ZrTaW2Si2 (space group Fmm2) by MACE-MPA-0 (machine-learned potential) → volume of the conventional unit cell (Z = 4) 378.3 Å³